{"formula": "FrRa2Zn2F9", "sg": "R3m", "xc": "DFT-r2SCAN", "volume of the unit cell (hexagonal axes) [Å³]": 675.4, "number of formula units Z": 3, "volume per atom [Å³]": 16.08}
{"formula": "Tl2SnCl6", "sg": "#225", "xc": "DFT-PBE", "unit cell volume (Z = 4) [Å³]": 1084, "volume per atom [Å³]": 30.12}
{"formula": "Cs2KCuF6", "sg": "Fm-3m", "xc": "MACE-MPA-0 (machine-learned potential)", "conventional cell volume [Å³]": 759.9, "number of atoms in the cell": 40, "volume per atom [Å³]": 19.00}
{"formula": "delta-Ni2Al3", "xc": "EAM (force field)", "unit-cell volume [Å³]": 78.67, "number of atoms in the cell": 5}
{"formula": "CoIr2PdGe4", "sg": "Pm", "xc": "PET-OMat-S (machine-learned potential)", "unit-cell volume [Å³]": 124.1, "number of formula units Z": 1}
{"formula": "KMnP", "sg": "P4/nmm", "xc": "r2SCAN+rVV10", "volume of the unit cell (Z = 2) [Å³]": 133.7, "volume per atom [Å³]": 22.28}
{"formula": "WMoS3Se", "sg": "#10", "xc": "rVV10", "unit cell volume [Å³]": 231.2, "number of atoms in the cell": 12}
{"formula": "Sr3ZnGe3Si2", "sg": "#189", "xc": "DFT-PBEsol", "conventional cell volume [Å³]": 204.2, "number of formula units Z": 1}
{"formula": "ScFe6Sn6", "sg": "P6/mmm", "xc": "SevenNet-0 (machine-learned potential)", "volume of the unit cell (Z = 1) [Å³]": 223.3}
{"formula": "ScMgPd2", "sg": "Fm-3m", "xc": "DFT-r2SCAN", "cell volume (16 atoms) [Å³]": 269.8}
{"formula": "Hf3W3Zr2C4", "sg": "#156", "xc": "DFT-PBEsol", "unit cell volume [Å³]": 174.2, "number of atoms in the cell": 12}
{"formula": "TiAgAl5", "sg": "#123", "xc": "PET-OMAD-S (machine-learned potential)", "remark": "doubtful: it relaxed to a cell whose proportions differ from the given one's by over 8%", "unit cell volume [Å³]": 117.5, "number of atoms in the cell": 7}
{"formula": "Ag2AlInO4", "sg": "P2/m", "xc": "DFT-PBEsol", "unit-cell volume [Å³]": 101.7, "number of formula units Z": 1}
{"formula": "Na2CuGaP2", "sg": "#59", "xc": "r2SCAN+rVV10", "unit-cell volume [Å³]": 231.8, "number of formula units Z": 2}
{"formula": "Cd2SSe", "sg": "Cm", "xc": "DFT-PBEsol", "volume of the unit cell (24 atoms) [Å³]": 635.5}
{"formula": "Ba2GaO3Br", "sg": "P4/nmm", "xc": "DFT-r2SCAN", "volume of the conventional unit cell [Å³]": 264.4, "number of formula units Z": 2}
{"formula": "La2AsBi", "sg": "#123", "xc": "DFT-HSE06", "volume of the conventional unit cell (4 atoms) [Å³]": 131.6, "volume per atom [Å³]": 32.89}
{"formula": "NaAgO2", "sg": "#12", "xc": "DFT-PBEsol", "cell volume [Å³]": 104.0, "number of formula units Z": 2, "volume per atom [Å³]": 12.99}
{"formula": "Pb2S", "sg": "#129", "xc": "r2SCAN+rVV10", "cell volume V (Z = 16) [Å³]": 1336}
{"formula": "CsRbVF2Br4", "sg": "#119", "xc": "DFT-r2SCAN", "cell volume V [Å³]": 568.2, "number of atoms in the cell": 18}
{"formula": "ScAl3O6", "sg": "#146", "xc": "DFT-PBEsol", "unit cell volume (hexagonal axes, Z = 3) [Å³]": 281.5}
{"formula": "La2Pt2Ag", "sg": "#65", "xc": "DFT-PBEsol", "cell volume V (Z = 2) [Å³]": 239.5}
{"formula": "CoLi7", "sg": "#225", "xc": "DFT-r2SCAN", "remark": "not the ground state; doubtful", "cell volume V [Å³]": 566.4, "number of atoms in the cell": 32}
{"formula": "Hg2ZnTe3", "sg": "#44", "xc": "DFT (LDA)", "cell volume V (Z = 2) [Å³]": 378.8}